DFT results

Fr2AgCl7 (space group I4/mmm, #139) by r2SCAN+rVV10 => EFG Vzz (Fr) -0.195 ×10²¹ V/m², EFG Vzz (Ag) -5.79 ×10²¹ V/m², electric field gradient asymmetry η at the silver nucleus 0.00